Computed values

a learned potential, harmonic, at constant volume, without any electrons' part, on a structure that the potential relaxed and DFT didn't run on Ca15Sc(BO3)(SeO3)15 (space group P1) finished: lattice specific heat C_v at 298 K (harmonic phonons, ML potential) = 1512 J/(mol K)